Computed values

With BLYP, we obtain for Ga4SeS3 (space group C2/m, no. 12) (ordered, space group C2/m, 50% unlike pairs) (remark: doubtful: it includes the strain energy of another functional's geometry) a relative energy vs. Cm ordering of -2.612 meV/atom.